[r²SCAN] a-HfO2, substitutional Nb on the Hf site, site-averaged (remark: the same calculation in HSE06 failed its lab check; a learned potential made the glass): (0/+1) level relative to the valence band maximum = 3.06 eV, (-1/0) level relative to the valence band maximum = 3.74 eV